CaCoNiP2 [I-4m2]
functional: DFT (PBEsol)
unit-cell volume: 136.9 Å³
number of atoms in the cell: 10